First-principles data

* PbCu2O4 (I4_1/a): r2SCAN meta-GGA calculated minimum direct band gap 0.11 eV
* WMoTe4 (Pmma): HSE06 hybrid DFT calculated minimum direct band gap 1.30 eV
* Rb2PbCr2O8 (R-3m): HSE06 hybrid DFT calculated minimum direct band gap 3.80 eV
* LiPdAl2 (Fm-3m): r2SCAN meta-GGA lowest principal plasma energy 7.27 eV, flat-surface solar absorptance 34 %, plasmonic FOM (−Re ε/Im ε) at 800 nm 4.03, 800 nm reflectivity 89 %, visible light transmittance of a film 10 nm thick 61 %, reflectivity difference ΔR between polarisations at λ = 800 nm 0 points
* Hf2TiSi3 (P-3m1): PET-MAD-S 1.6 (machine-learned potential) min. optical phonon freq. at Γ (imag. as negative) 109.3 1/cm
* CsTl3F4 (R3m): HSE06 hybrid DFT calculated minimum direct band gap 3.68 eV
* 1T-HfSe2 (P-3m1), sheet, 2 layers: DFT-LDA energy of cleavage 0.24 J m⁻²
* L11 PtCu (R-3m), +3% biaxial strain parallel to (0001): GGA-PBE (remark: doubtful) near-Fermi-level density of states (DOS, window half-width ≈ 0.2 eV) 0.524 states/eV per atom, mean in-plane stress σ∥ (positive = tensile) 9.047 GPa
* TiVO2(OH)4 (C2): r2SCAN+rVV10 volume per atom 8.4 Å^3/atom
* WC-type NbN (P-6m2), +2% biaxial strain in the (11-20) plane, other dimensions held: GGA-PBEsol (remark: doubtful) ρ(300 K) 36.7 micro-ohm cm; vs measured: unstrained NbN (phase not stated): resistivity 60 μΩ cm (300 K, nitrided powder)
* NiZn3 (P4/mmm), using the NiCu3 cell parameters: GGA-PBE near-Fermi-level density of states (DOS, window half-width ≈ 0.2 eV) 0.380 states/eV per atom
* cubic ZnIn2S4, using the CdIn2S4 cell parameters: DFT-LDA calculated energy gap 0.63 eV; vs measured: unstrained ZnIn2S4 (spinel, Fd-3m): band gap 2.4 eV (80 K, photoluminescence and resonant Raman)